{"formula": "tetragonal barium gadolinium oxide (BaGdO)", "sg": "P4/nmm", "xc": "r²SCAN", "remark": "the magnetic order is undecided", "total magnetic moment per formula unit [μB]": 0.3}
{"formula": "Ga3GeSbAs2", "sg": "Pmn21", "xc": "r²SCAN+rVV10", "net magnetic moment per formula unit [μB]": 0.00}
{"formula": "TiCr2Ir3", "sg": "P2/c", "xc": "r²SCAN", "total magnetic moment per formula unit [μB]": 0.00}
{"formula": "RbReF6", "sg": "Fm-3m", "xc": "GGA-PBEsol", "remark": "another spin order may be lower", "net magnetic moment per formula unit [μB]": 2.0}
{"formula": "monoclinic silver neptunium oxide (Ag2NpO4)", "sg": "C2/m", "xc": "r²SCAN+U", "magnetic moment [μB per formula unit]": 0.00}
{"formula": "cubic lithium magnesium germanide (Li2MgGe)", "sg": "F-43m", "xc": "r²SCAN", "net moment per formula unit [μB]": 0.00}
{"formula": "InZr4N5", "sg": "R-3m", "xc": "r²SCAN", "total magnetic moment [μB per formula unit]": 0.00}
{"formula": "Hf2Pb2B", "sg": "P-3m1", "xc": "r²SCAN", "total magnetic moment per formula unit [μB]": 0.76}
{"formula": "orthorhombic Ce-Pt-Au compound CePt2Au3", "sg": "Imm2", "xc": "r²SCAN", "remark": "the magnetic order is undecided", "net moment [μB per formula unit]": 0.00}
{"formula": "triclinic Pd(AsF6)2", "sg": "P-1", "xc": "r²SCAN+rVV10", "net moment per formula unit [μB]": 0.00}
{"formula": "orthorhombic MnCrGeO6", "sg": "Amm2", "xc": "r²SCAN+U", "remark": "the magnetic order is undecided", "net moment per formula unit [μB]": 0.00}
{"formula": "half-Heusler TiCoSn", "xc": "HSEsol", "magnetic moment [μB/formula unit]": 0.44}
{"formula": "CsCl-type CoGa", "xc": "r²SCAN+rVV10", "total spin moment [μB per formula unit]": 0.00}
{"formula": "monoclinic Co(C5H3ON4)(N3)·H2O", "sg": "P21/c", "xc": "r²SCAN+rVV10", "remark": "the magnetic order is undecided", "total magnetic moment [μB per formula unit]": 3.0}
{"formula": "orthorhombic rubidium potassium cobalt hydride (RbKCoH5)", "sg": "Pmmm", "xc": "r²SCAN", "net moment per formula unit [μB]": 0.00}
{"formula": "MgSO4", "sg": "Pc", "xc": "GGA-PBE", "magnetic moment [μB/formula unit]": 0.00}
{"formula": "tetragonal Rh-Al compound Rh3Al4", "sg": "P4/mmm", "xc": "GGA-PBE", "total magnetic moment [μB/formula unit]": 0.00}
{"formula": "LiMn2Ni2P12", "sg": "P21/m", "xc": "r²SCAN", "total magnetic moment [μB per formula unit]": 0.93}
{"formula": "rhombohedral Hf2PNSe", "sg": "R-3m", "xc": "r²SCAN+rVV10", "net magnetic moment [μB per formula unit]": 0.00}
{"formula": "Mn2GeTe4", "sg": "I-42m", "xc": "TASK", "total magnetic moment per formula unit [μB]": 0.00}
{"formula": "orthorhombic rhenium iron boride (ReFeB2)", "sg": "Amm2", "xc": "optB88-vdW", "remark": "another spin order may be lower", "magnetic moment [μB/formula unit]": 1.58}
{"formula": "BaMnSO2", "sg": "P4/mmm", "xc": "GGA-PBEsol", "net magnetic moment [μB/formula unit]": 0.00}
{"formula": "tetragonal chromium tantalum nitride (CrTaN2)", "sg": "P4/mmm", "xc": "GGA-PBE", "remark": "another spin order may be lower", "total magnetic moment per formula unit [μB]": 2.45}
{"formula": "rhombohedral aluminum iron oxide (AlFe3O6)", "sg": "R3", "xc": "PBE+U", "magnetic moment per formula unit [μB]": 5.0}
{"formula": "monoclinic tantalum sulfide (TaS3)", "sg": "P21/m", "xc": "vdW-DF3-opt2", "magnetic moment [μB per formula unit]": 0.00}
{"formula": "orthorhombic cesium copper tin sulfide (Cs2Cu2SnS4)", "sg": "Ibam", "xc": "r²SCAN+rVV10", "net moment [μB/formula unit]": 0.00}
{"formula": "triclinic barium scandium chromium fluoride (Ba8ScCr7F40)", "sg": "P1", "xc": "r²SCAN+U", "remark": "the magnetic order is undecided", "magnetic moment [μB/formula unit]": 3.00}
{"formula": "tetragonal W5Ge2B", "sg": "I4/mcm", "xc": "r²SCAN", "net magnetic moment per formula unit [μB]": 0.00}
{"formula": "triclinic molybdenum chromium technetium silicide (Mo4Cr4Tc4Si23)", "sg": "P1", "xc": "r²SCAN", "total spin moment per formula unit [μB]": 0.00}
{"formula": "orthorhombic KAgCO3", "sg": "Ibca", "xc": "r²SCAN", "net magnetic moment per formula unit [μB]": 0.00}
{"formula": "monoclinic HfGeO4", "sg": "C2", "xc": "r²SCAN", "net moment [μB/formula unit]": 0.00}
{"formula": "Ni2SiO4", "sg": "Fd-3m", "xc": "r²SCAN+D3", "remark": "in its own antiferromagnetic order", "total spin moment [μB/formula unit]": 0.00}